DFT results

r2SCAN with HSE06 band edges gives the point defect S(Se) in orthorhombic Cu3NbSe2S2 in Cmm2, #35 (under the most favorable growth conditions for the defect) a defect formation enthalpy with the Fermi energy at midgap of -0.01 eV.
r2SCAN with HSE06 band edges predicts that the point defect Y(Mg) in α-PbO2-type MgF2 (under the most favorable growth conditions for the defect) (remark: further charges may be stable) has a defect formation enthalpy with the Fermi energy at midgap of -1.35 eV.
r2SCAN with HSE06 band edges gives the point defect As(Si) in FeSi-type RuSi in P213, #198 (under the most favorable growth conditions for the defect) (remark: further charges may be stable) a defect formation enthalpy with the Fermi energy at midgap of 0.70 eV.
r2SCAN with HSE06 band edges predicts that Cu vacancy in Cu2CdGeTe2S2 in C2 (in the growth that favours it most) has a defect formation enthalpy with the Fermi energy at midgap of 0.11 eV.